Calculated properties

Task: estimate the r2SCAN meta-GGA result for SrLaSi4 (#119).
Answer: r2SCAN resistivity of a square wire of width 8 nm at 300 K 36.4 μΩ-cm